First-principles data

V2O3F in Cmcm by HSE → optical permittivity ε_opt 5.03, refraction index 2.24, birefringence 0.132, sub-gap reflectivity R 0.147, electronic polarizability 8.88 Å³ per formula unit
Ba2ZnF6 in P-3m1, no. 164, +0.75% uniaxial strain along [0001] by DFT-LDA → total energy per atom referenced to zero strain 0.262 meV per atom, stress along the uniaxial loading direction (positive for tension) 0.821 GPa
Ag3IBr6 in P21, no. 4 by r²SCAN+rVV10 → enthalpy of formation -0.2 eV per atom
delafossite LaCuO2 in R-3m by HSE → 300 K lattice thermal conductivity (LTC) along a from the Peierls–Boltzmann equation using HSE06 14.33 W/m-K, HSE06-BTE κ_l ∥ b at 300 K 14.33 W/m-K, HSE06 lattice thermal conductivity κ_lat in the c direction at 300 K from the phonon Boltzmann equation 24.25 W/m-K, HSE06 BTE mean free path Λ_50 at 50% thermal conductivity accumulation at 300 K 167.3 nm, average lattice thermal conductivity without isotope scattering at 300 K from the Boltzmann transport equation using HSE06 17.71 W/m-K, fraction of the scattering of heat-carrying phonons arising from four-phonon (4ph) processes in an HSE06 Boltzmann transport calculation at 300 K 12.0 %
K2TlMoF6 in P21/c, no. 14 by r²SCAN+U shifted to the HSE06 gap → n(0) 1.61, optical permittivity ε_opt 2.61, RI at 589 nm 1.64, Δn(λ → ∞) 0.008, Δn(589 nm) 0.009, reciprocal dispersive power 32
LiInGeF6 in P312 by LC-ωPBE → lowest q = 0 optical phonon frequency ν_opt (minus sign if imaginary) 40.96 cm⁻¹
TiFe2 in I4/mmm, j: 0.0, double counting: fixed, bands: pbesol, kelvin: 600 by PBEsol+DMFT at 600 K with J = 0 eV and a fixed double counting, paramagnetic → DMFT gap in the paramagnetic phase 0.0 eV, mass renormalisation factor within DMFT 1.46, Sommerfeld coefficient γ per formula unit from DMFT 39.4 mJ/(mol K²), maximum single-axis long-lived local moment of the paramagnetic phase from DMFT 0.30 μB, maximum root-mean-square z component of the instantaneous local moment in DMFT 1.47 μB
P4/mmm MnAl(001) on P4mm BaTiO3(100) by r²SCAN+rVV10 with HSE06 band edges (remark: this method failed a lab check: a barrier's change between two metals on one substrate) → n-type barrier height 0.146 eV, p-type barrier height 3.14 eV
hexagonal YGaO3 in P63cm, no. 185, electron transport by HSE06 with spin–orbit coupling → Seebeck coefficient S at T = 600 K and doping concentration 1e+18 cm⁻³ -463 uV/K, Seebeck coefficient S at T = 600 K and doping concentration 1e+19 cm⁻³ -269 uV/K, Seebeck coefficient S at T = 600 K and doping concentration 1e+20 cm⁻³ -107 uV/K
Mn2FeSnO6 in P1, no. 1 by r²SCAN+U → magnetisation μ_0M 0.42 T
Na3AlP2 in Ibam by r²SCAN → elastic stiffness constant C44 14.1 GPa, elastic stiffness constant C55 23.3 GPa, elastic stiffness constant C66 26.0 GPa
Bi(0001) on Si3N4(10−10) (β-silicon nitride structure) by r²SCAN+rVV10 with HSE06 band edges → n-type barrier height 2.92 eV
Bi3AsSe3 in P21/m, no. 11 by r²SCAN+rVV10 → elastic stiffness constant C44 11.0 GPa, elastic stiffness constant C55 5.3 GPa, elastic stiffness constant C66 26.3 GPa, elastic stiffness constant C15 1.6 GPa, elastic stiffness constant C25 2.7 GPa, elastic stiffness constant C35 1.2 GPa
La5Ge2Te2 in Cmce, no. 64 by r²SCAN+rVV10 → 5d orbital population per La atom (occupied states) 2.2, occupied La 5d band centre relative to E_F -2.08 eV, 4f orbital population per La atom (occupied states) 0.1, occupied La 4f band centre relative to E_F -1.70 eV, 4s orbital population per Ge atom (occupied states) 1.3, occupied Ge 4s band centre relative to E_F -7.92 eV
CsNa2SrPd6B2 in P6/mmm by r²SCAN → volume per atom 19 Å³/atom
Cd4SSe3 in Pm, no. 6 by HSE12 → theoretical width of the largest electronic gap close to E_F 1.913 eV, theoretical HOMO-LUMO energy gap ΔE_HL 1.913 eV